DFT results

| compound | symmetry | theory | remark | result |
|---|---|---|---|---|
| NbSe2Br2 | C2/m | PET-OMAD-S+D3(BJ) (machine-learned potential) | doubtful: it relaxed to a cell whose proportions differ from the given one's by over 8% | unit-cell volume 458.0 Å³; number of atoms in the cell 20 |
| cubic Sn5Si3 | P-43m | SOGGA | - | unit-cell volume (8 atoms) 227.6 Å³ |
| orthorhombic TiTaGe2 | Pmm2 | MACE-MPA-0 (machine-learned potential) | - | unit-cell volume (4 atoms) 65.52 Å³; volume per atom 16.38 Å³ |
| trigonal GaAl5N3P3 | P3m1 | PBEsol | - | unit-cell volume (12 atoms) 179.0 Å³; volume per atom 14.91 Å³ |